According to the study of doping limits (r2SCAN, against HSE06's band edges), tetragonal TcAlGe (I4mm, #107) has an upper limit of the Fermi level under n-type doping, measured down from the CBM of 0.10 eV, a p-type dopability limit above the valence band edge of -0.21 eV and a larger of the n-type and p-type doping limits of 0.10 eV.
At the the study of doping limits (r2SCAN, against HSE06's band edges) level, cubic Ho$_3$Au$_3$Sb$_4$ (I$\bar{4}$3d, #220) shows an upper limit of the Fermi level under n-type doping, measured down from the CBM of -0.11 eV and a p-type dopability limit above the valence band edge of -0.29 eV.
At the the study of doping limits (r2SCAN, against HSE06's band edges) level, tetragonal Hg$_3$BeS$_4$ (I$\bar{4}$2m, #121) shows an upper limit of the Fermi level under n-type doping, measured down from the CBM of -0.30 eV, a p-type dopability limit above the valence band edge of 0.17 eV and a larger of the n-type and p-type doping limits of 0.17 eV.
According to the study of doping limits (r2SCAN+rVV10, against HSE06's band edges), orthorhombic InS (Pnnm) has an upper limit of the Fermi level under n-type doping, measured down from the CBM of -0.30 eV, a p-type dopability limit above the valence band edge of 0.09 eV and a minimum of the electron and hole doping limits of -0.30 eV.